| formula | space group | theory | result |
|---|---|---|---|
| triclinic C5H3ClN2O2 | P1 | r²SCAN+D3(BJ) | minimum optical phonon frequency ω_min at the Γ point (imaginary modes negative) 58.89 1/cm |
| monoclinic GaS2Sc6Se3 | C2/m | DFT-r2SCAN | ε″ (interband, 3 eV) 4.7; ε″ (interband, 5 eV) 7.1 |